Calculated properties

[r2SCAN] tetragonal zircon BVO, (100) slab: H2O adsorption energy at a metal or metalloid cation site = -0.53 eV, NH3 adsorption energy at a metal or metalloid cation site = -0.64 eV, E_ads(H2O) − E_ads(NH3) on a metal or metalloid ion = 0.11 eV